DFT results

| Compound | Space group | System | Theory | Remark | Result |
|---|---|---|---|---|---|
| LaVO4 | P21/c | Zr on La's site | r2SCAN with HSE06 band edges | further charges may be stable | (+/0) charge transition level above the VBM 3.93 eV; (+/0) charge transition level below the CBM 1.22 eV |
| cubic IrPS | P2$_1$3, #198 | fluorine substituting for sulfur (F$_\text{S}$) | HSE06 hybrid DFT | - | (+/0) charge transition level above the VBM 1.92 eV; (+/0) charge transition level below the CBM 0.79 eV; (0/−) charge transition level above the VBM 2.32 eV; (0/−) charge transition level below the CBM 0.39 eV |
| a-O$_{0.6}$Sc$_{0.4}$ | - | native oxygen interstitial (O$_\text{i}$), site-averaged | HSE06 hybrid DFT | this method failed its lab check; a learned potential made the glass | (+/0) charge transition level above the VBM 0.89 eV; (+/0) charge transition level below the CBM 4.60 eV; (0/−) charge transition level above the VBM 2.37 eV; (0/−) charge transition level below the CBM 3.11 eV; (−/2−) charge transition level above the VBM 1.42 eV; (−/2−) charge transition level below the CBM 4.06 eV |
| monoclinic Sr$_3$ScP$_3$ | P2$_1$/c, #14 | native scandium interstitial (Sc$_\text{i}$) | HSE06 hybrid DFT | further charges may be stable | (3+/2+) charge transition level above the VBM 1.34 eV; (3+/2+) charge transition level below the CBM 1.01 eV; (2+/+) charge transition level above the VBM 1.92 eV |
| rhombohedral CdAl$_4$Sb$_4$S | R3m, #160 | carbon substituting for antimony (C$_\text{Sb}$), 3a (0, 0, 0.74) | HSE06 hybrid DFT | - | (0/−) charge transition level above the VBM 0.05 eV; (0/−) charge transition level below the CBM 1.29 eV |
| Ba2Si | Pnma | Er on Ba's site, site 4c at 0.15 0.25 0.58 | HSE06 hybrid DFT | further charges may be stable; 4f levels left out | (+/0) charge transition level above the VBM 0.30 eV; (+/0) charge transition level below the CBM 0.00 eV |
| CaAg2O4 | I41/a | Ag on Ca's site | r2SCAN with HSE06 band edges | - | (0/−) charge transition level above the VBM 1.99 eV; (0/−) charge transition level below the CBM 0.49 eV |
| C8H4F3N | P21/c | S on F's site, site 4e at 0.2 0.61 0.25 | r2SCAN+rVV10 with HSE06 band edges | - | (+/0) charge transition level above the VBM 1.27 eV; (+/0) charge transition level below the CBM 3.50 eV; (0/−) charge transition level above the VBM 2.76 eV; (0/−) charge transition level below the CBM 2.01 eV |
| AlN | F-43m | Pr incorporated on the Al sublattice | HSE06 hybrid DFT | 4f levels left out | (+/0) charge transition level above the VBM 0.67 eV; (+/0) charge transition level below the CBM 3.88 eV |
| Pb(OH)I | Pnma | N on O's site | HSE06 hybrid DFT | - | (2+/+) charge transition level above the VBM 0.65 eV; (2+/+) charge transition level below the CBM 3.03 eV; (+/−) charge transition level above the VBM 0.93 eV; (+/−) charge transition level below the CBM 2.75 eV |
| Nb2O2(SO4)3 | Pna21 | Ti on Nb's site, site 4a at 0.12 0.62 0.05 | r2SCAN with HSE06 band edges | - | (2+/+) charge transition level above the VBM 1.41 eV; (2+/+) charge transition level below the CBM 3.34 eV; (+/0) charge transition level above the VBM 1.42 eV; (+/0) charge transition level below the CBM 3.32 eV; (0/−) charge transition level above the VBM 1.55 eV; (0/−) charge transition level below the CBM 3.19 eV |
| double perovskite NaCa$_2$IO$_6$ | - | chlorine substituting for oxygen (Cl$_\text{O}$), at (0.26, 0.73, 0.43) on a 4e lattice site | r2SCAN with HSE06 band edges | - | (+/0) charge transition level above the VBM 3.17 eV; (+/0) charge transition level below the CBM 1.72 eV; (0/−) charge transition level above the VBM 3.63 eV; (0/−) charge transition level below the CBM 1.26 eV |
| tetragonal Sn$_2$O(SO$_4$) | P$\bar{4}$2$_1$c, #114 | oxygen monovacancy (V$_\text{O}$), at (0.16, 0.72, 0.01) on a 8e lattice site | DD-RSH-CAM | further charges may be stable; From another starting structure this defect rearranged the whole cell, so a lower form exists, its energies are upper limits, and its levels may be wrong | (2+/0) charge transition level above the VBM 1.39 eV; (2+/0) charge transition level below the CBM 4.43 eV |
| Cu6Zn3Sn3Se4S8 | Cm | V on Sn's site, site 2a at 0.67 0 0.84 | r2SCAN with HSE06 band edges | - | (+/0) charge transition level above the VBM 0.14 eV; (+/0) charge transition level below the CBM 0.79 eV; (0/−) charge transition level above the VBM 0.76 eV; (0/−) charge transition level below the CBM 0.16 eV |
| rhombohedral Ga$_7$Se$_{10}$ | R32, #155 | fluorine substituting for selenium (F$_\text{Se}$), on the 9d position, fractional coordinates 0.59, 0, 0 | DD-RSH-CAM | further charges may be stable | (+/−) charge transition level above the VBM 1.77 eV; (+/−) charge transition level below the CBM 1.23 eV |
| AgAlTe2 | I-42d | Te vacancy | r2SCAN+rVV10 with HSE06 band edges | - | (2+/0) charge transition level above the VBM 0.27 eV; (2+/0) charge transition level below the CBM 1.85 eV; (0/−) charge transition level above the VBM 1.08 eV; (0/−) charge transition level below the CBM 1.03 eV; (−/2−) charge transition level above the VBM 1.58 eV; (−/2−) charge transition level below the CBM 0.54 eV |
| monoclinic ZrO2 | P21/c | C on O's site | HSE06 hybrid DFT | - | (3+/2−) charge transition level above the VBM 2.95 eV; (3+/2−) charge transition level below the CBM 2.26 eV |
| CaMg2As2 | P-3m1 | Al on Mg's site | r2SCAN with HSE06 band edges | - | (+/0) charge transition level above the VBM 1.88 eV; (+/0) charge transition level below the CBM 0.03 eV |
| monoclinic LiBa$_2$ReN$_4$ | P2$_1$/m, #11 | native rhenium interstitial (Re$_\text{i}$) | HSE06 hybrid DFT | - | (2+/+) charge transition level above the VBM 1.66 eV; (2+/+) charge transition level below the CBM 1.16 eV |
| Ca2LaNbO6 | R3 | La on Ca's site, site 3a at 0 0 0 | r2SCAN with HSE06 band edges | further charges may be stable | (+/0) charge transition level above the VBM 4.43 eV |
| rhombohedral K$_2$Ge(IO$_3$)$_6$ | R$\bar{3}$, #148 | gallium substituting for germanium (Ga$_\text{Ge}$) | HSE06 hybrid DFT | - | (3+/−) charge transition level above the VBM 0.88 eV; (3+/−) charge transition level below the CBM 3.65 eV |
| orthorhombic AgBi$_2$InS$_5$ | Cmc2$_1$, #36 | hydrogen at an interstitial site (H$_\text{i}$) | r2SCAN with HSE06 band edges | - | (+/−) charge transition level above the VBM 1.57 eV; (+/−) charge transition level below the CBM 0.29 eV |
| monoclinic Ge$_5$Si$_{11}$ | Cm, #8 | antimony substituting for germanium (Sb$_\text{Ge}$), 2a (0.87, 0, 0.06) | r2SCAN with HSE06 band edges | - | (+/0) charge transition level above the VBM 1.02 eV; (+/0) charge transition level below the CBM 0.03 eV |
| a-O$_{0.6}$La$_{0.2}$Al$_{0.2}$ | - | vanadium substituting for aluminum, site-averaged | r2SCAN meta-GGA | the same calculation in HSE06 failed its lab check; a learned potential made the glass | (2+/+) charge transition level above the VBM 1.41 eV; (+/0) charge transition level above the VBM 2.39 eV; (0/−) charge transition level above the VBM 3.66 eV |